DFT results

Crystal & Symmetry & Theory & Thermopower of the undoped material at room temperature assuming DOS-proportional scattering [μV K⁻¹] & Thermopower of the undoped material at 600 K assuming DOS-proportional scattering [μV K⁻¹] & Thermopower of the undoped material at 900 K assuming DOS-proportional scattering [μV K⁻¹] \\
\hline
ordered Hg$_{0.5}$Cd$_{0.5}$Se$_{0.5}$S$_{0.5}$ & No. 160 & HSE06 + SOC & -972 & -489 & -319 \\